Calculated properties

Ba5P2 in C2/c | r²SCAN+rVV10 | number of 5p electrons per barium atom in filled states 6.0 | barium 5p band centre (filled states only, Fermi level at zero) -14.51 eV | number of 3p electrons per phosphorus atom in filled states 4.9 | phosphorus 3p band centre (filled states only, Fermi level at zero) -2.34 eV
Tl2IrBr2Cl4 in C2/m | r²SCAN+rVV10 | number of 6s electrons per thallium atom in filled states 2.0 | thallium 6s band centre (filled states only, Fermi level at zero) -3.57 eV | number of 6p electrons per thallium atom in filled states 0.8 | number of 5d electrons per iridium atom in filled states 7.2 | iridium 5d band centre (filled states only, Fermi level at zero) -3.00 eV | number of 4p electrons per bromine atom in filled states 5.2
BaAcBS4 in P2_1/m | r2SCAN meta-GGA | number of 3p electrons per sulfur atom in filled states 4.7 | normalized first moment of the occupied S 3p projected density of states about the VBM -1.96 eV
C36H16F10O2 in P-1 | r²SCAN+rVV10 | number of 2p electrons per carbon atom in filled states 2.6 | normalized first moment of the occupied C 2p projected density of states about the VBM -5.27 eV | number of 1s electrons per hydrogen atom in filled states 0.7 | normalized first moment of the occupied H 1s projected density of states about the VBM -6.13 eV | number of 2p electrons per oxygen atom in filled states 4.5 | normalized first moment of the occupied O 2p projected density of states about the VBM -4.06 eV
Y5InGe2 in I4/mcm | r2SCAN meta-GGA | number of 4d electrons per yttrium atom in filled states 1.9 | yttrium 4d band centre (filled states only, Fermi level at zero) -1.85 eV | number of 5s electrons per indium atom in filled states 1.2 | indium 5s band centre (filled states only, Fermi level at zero) -5.75 eV | number of 5p electrons per indium atom in filled states 2.8 | indium 5p band centre (filled states only, Fermi level at zero) -1.50 eV
Li2CdGeBr6 in R3 | r²SCAN+rVV10 | number of 4d electrons per cadmium atom in filled states 10 | normalized first moment of the occupied Cd 4d projected density of states about the VBM -7.79 eV | number of 4s electrons per germanium atom in filled states 2.0 | normalized first moment of the occupied Ge 4s projected density of states about the VBM -5.93 eV | number of 4p electrons per germanium atom in filled states 1.6 | number of 4p electrons per bromine atom in filled states 5.5
SrZnIn in P6_3/mmc | r2SCAN meta-GGA | number of 3d electrons per zinc atom in filled states 10 | zinc 3d band centre (filled states only, Fermi level at zero) -7.23 eV | number of 5s electrons per indium atom in filled states 1.6 | indium 5s band centre (filled states only, Fermi level at zero) -5.42 eV | number of 5p electrons per indium atom in filled states 3.3 | indium 5p band centre (filled states only, Fermi level at zero) -1.50 eV
Sr2Pb2YCu3O8 in Pmna | r²SCAN+U | number of 6s electrons per lead atom in filled states 1.7 | normalized first moment of the occupied Pb 6s projected density of states about the VBM -6.42 eV | number of 6p electrons per lead atom in filled states 1.3 | normalized first moment of the occupied Pb 6p projected density of states about the VBM -3.14 eV | number of 4d electrons per yttrium atom in filled states 1.2 | normalized first moment of the occupied Y 4d projected density of states about the VBM -3.56 eV
YbYV2O8 in I-4m2 | r2SCAN meta-GGA | number of 5d electrons per ytterbium atom in filled states 1.1 | normalized first moment of the occupied Yb 5d projected density of states about the VBM -2.78 eV | number of 4f electrons per ytterbium atom in filled states 13 | normalized first moment of the occupied Yb 4f projected density of states about the VBM -1.25 eV | number of 4d electrons per yttrium atom in filled states 1.1 | normalized first moment of the occupied Y 4d projected density of states about the VBM -2.67 eV
Ba2ZnAs2 in Cmc2_1 | r²SCAN+rVV10 | number of 5p electrons per barium atom in filled states 6.0 | normalized first moment of the occupied Ba 5p projected density of states about the VBM -13.44 eV | number of 3d electrons per zinc atom in filled states 10 | normalized first moment of the occupied Zn 3d projected density of states about the VBM -7.31 eV | number of 4s electrons per arsenic atom in filled states 1.8 | normalized first moment of the occupied As 4s projected density of states about the VBM -10.00 eV
LiSbTe3O12 in P2 | r2SCAN meta-GGA | number of 5p electrons per tellurium atom in filled states 1.3 | normalized first moment of the occupied Te 5p projected density of states about the VBM -5.44 eV | number of 2p electrons per oxygen atom in filled states 5.0 | normalized first moment of the occupied O 2p projected density of states about the VBM -2.35 eV
AcCoTcO6 in P312 | r²SCAN+U | number of 4d electrons per technetium atom in filled states 4.3 | normalized first moment of the occupied Tc 4d projected density of states about the VBM -5.17 eV | number of 2p electrons per oxygen atom in filled states 4.8 | normalized first moment of the occupied O 2p projected density of states about the VBM -3.83 eV
LiTlSrO3 in P2_1/m | r2SCAN meta-GGA | number of 6s electrons per thallium atom in filled states 0.9 | normalized first moment of the occupied Tl 6s projected density of states about the VBM -5.05 eV | number of 6p electrons per thallium atom in filled states 0.8 | normalized first moment of the occupied Tl 6p projected density of states about the VBM -2.48 eV | number of 2p electrons per oxygen atom in filled states 5.2 | normalized first moment of the occupied O 2p projected density of states about the VBM -1.42 eV
Sr3Pt2Au2Ge4 in Immm | r2SCAN meta-GGA | number of 4p electrons per germanium atom in filled states 3.3 | germanium 4p band centre (filled states only, Fermi level at zero) -3.17 eV
Sr3BiAs in P2_1/c | r²SCAN+rVV10 | number of 6s electrons per bismuth atom in filled states 1.8 | normalized first moment of the occupied Bi 6s projected density of states about the VBM -9.82 eV | number of 6p electrons per bismuth atom in filled states 4.9 | normalized first moment of the occupied Bi 6p projected density of states about the VBM -1.24 eV | number of 4s electrons per arsenic atom in filled states 1.8 | normalized first moment of the occupied As 4s projected density of states about the VBM -9.21 eV
Ti11Ni4Ga9 in Cmmm | r2SCAN meta-GGA | number of 3d electrons per titanium atom in filled states 2.9 | titanium 3d band centre (filled states only, Fermi level at zero) -1.95 eV | number of 3d electrons per nickel atom in filled states 8.8 | nickel 3d band centre (filled states only, Fermi level at zero) -2.82 eV | number of 4s electrons per gallium atom in filled states 1.1 | gallium 4s band centre (filled states only, Fermi level at zero) -7.17 eV
Pd6AgSb in P4/mmm | r2SCAN meta-GGA | number of 4d electrons per palladium atom in filled states 9.4 | palladium 4d band centre (filled states only, Fermi level at zero) -2.49 eV | number of 4d electrons per silver atom in filled states 9.8 | silver 4d band centre (filled states only, Fermi level at zero) -4.31 eV | number of 5s electrons per antimony atom in filled states 1.6 | antimony 5s band centre (filled states only, Fermi level at zero) -9.88 eV
ZnGaCr4Se8 in F-43m | r2SCAN meta-GGA | number of 3d electrons per zinc atom in filled states 10 | zinc 3d band centre (filled states only, Fermi level at zero) -7.89 eV | number of 4s electrons per gallium atom in filled states 1.1 | gallium 4s band centre (filled states only, Fermi level at zero) -7.98 eV | number of 4p electrons per gallium atom in filled states 1.6 | number of 3d electrons per chromium atom in filled states 4.7
Ag4Co2F9 in C2/c | r²SCAN+U | number of 4d electrons per silver atom in filled states 9.9 | silver 4d band centre (filled states only, Fermi level at zero) -1.24 eV | number of 3d electrons per cobalt atom in filled states 7.0 | cobalt 3d band centre (filled states only, Fermi level at zero) -3.37 eV | number of 2p electrons per fluorine atom in filled states 5.7 | fluorine 2p band centre (filled states only, Fermi level at zero) -4.14 eV
BaSbO2I in Cmcm | r²SCAN+rVV10 | number of 5p electrons per barium atom in filled states 5.9 | normalized first moment of the occupied Ba 5p projected density of states about the VBM -11.68 eV | number of 5s electrons per antimony atom in filled states 1.5 | normalized first moment of the occupied Sb 5s projected density of states about the VBM -6.51 eV | number of 5p electrons per antimony atom in filled states 1.6 | normalized first moment of the occupied Sb 5p projected density of states about the VBM -3.62 eV
YRh2Ge in I4/mmm | r2SCAN meta-GGA | number of 4p electrons per germanium atom in filled states 2.7 | germanium 4p band centre (filled states only, Fermi level at zero) -3.87 eV
Cr3RhP4 in Pm | r2SCAN meta-GGA | number of 3d electrons per chromium atom in filled states 5.1 | chromium 3d band centre (filled states only, Fermi level at zero) -2.62 eV | number of 4d electrons per rhodium atom in filled states 8.2 | rhodium 4d band centre (filled states only, Fermi level at zero) -3.77 eV | number of 3p electrons per phosphorus atom in filled states 3.6 | phosphorus 3p band centre (filled states only, Fermi level at zero) -4.46 eV
Fe3Rh2 in P4/mmm | r2SCAN meta-GGA | number of 3d electrons per iron atom in filled states 6.5 | iron 3d band centre (filled states only, Fermi level at zero) -3.49 eV | number of 4d electrons per rhodium atom in filled states 8.4 | rhodium 4d band centre (filled states only, Fermi level at zero) -3.29 eV
Nb3O7F in Cmmm | r2SCAN meta-GGA | number of 4d electrons per niobium atom in filled states 2.4 | normalized first moment of the occupied Nb 4d projected density of states about the VBM -4.10 eV | number of 2p electrons per oxygen atom in filled states 4.8 | normalized first moment of the occupied O 2p projected density of states about the VBM -2.63 eV | number of 2p electrons per fluorine atom in filled states 5.6 | normalized first moment of the occupied F 2p projected density of states about the VBM -4.02 eV